Calculated properties

We ran time-dependent LDA on V2P (divanadium phosphide) [Pnma, #62] and found that its main peak of electron energy loss by TDDFT is 22.6 eV.